* rhombohedral lithium iron(III) phosphate: r²SCAN+U cell volume (hexagonal axes) 1355 Å³, number of formula units Z 6, volume per atom 11.29 Å³
* Na$_{3}$NO$_{3}$Se (R3c, #161): r²SCAN conventional cell volume (hexagonal axes) 671.0 Å³, number of atoms in the cell 48
* Ho2CoPa4O14 (P42/mnm, tetragonal): r²SCAN+U cell volume (Z = 2) 619.5 Å³, volume per atom 14.75 Å³
* Zn$_{4}$Te$_{3}$Se (Pmn2$_{1}$, #31): r²SCAN cell volume V 432.6 Å³, number of formula units Z 2
* Sn$_{2}$W$_{2}$Te$_{3}$S$_{5}$ (P1, #1): rVV10 (remark: doubtful: the cells may differ in a second way, such as a distortion that only some of them made, so their differences needn't come from the stated change) unit cell volume 310.4 Å³, number of formula units Z 1, volume per atom 25.87 Å³
* AlV$_{7}$ (Cmmm, #65): r²SCAN volume of the conventional unit cell (Z = 2) 215.2 Å³, volume per atom 13.45 Å³
* VLi$_{2}$NaS$_{4}$ (I-42m, #121): r²SCAN unit-cell volume (16 atoms) 349.6 Å³, volume per atom 21.85 Å³
* Ga$_{2}$PdCaSi (C2, #5): GGA-PBEsol cell volume (10 atoms) 178.4 Å³, volume per atom 17.84 Å³
* La7Cu16SnO32 (P1): HSE volume of the conventional unit cell 659.7 Å³, number of atoms in the cell 56
* BiMgNa (P-62m, #189): r²SCAN unit cell volume (Z = 3) 248.2 Å³
* K3Sm3NpS8 (R-3m): r²SCAN+rVV10 volume of the unit cell (hexagonal axes) 1271 Å³, number of atoms in the cell 45, volume per atom 28.25 Å³
* SbSeCl (P2$_{1}$/m, #11): rVV10 cell volume V 173.7 Å³, number of atoms in the cell 6
* ilmenite cadmium metastannate (R-3, #148): GGA-PBE unit-cell volume (hexagonal axes) 406.0 Å³, number of atoms in the cell 30
* CrGeO$_{4}$H (Cc, #9): r²SCAN unit-cell volume (Z = 4) 238.3 Å³, volume per atom 8.510 Å³
* Sr3IO7 (Cm): r²SCAN volume of the unit cell (Z = 2) 340.8 Å³
* VWNb$_{2}$C$_{4}$ (P3m1, #156): PET-OMat-S (machine-learned potential) volume of the conventional unit cell 86.54 Å³, number of atoms in the cell 8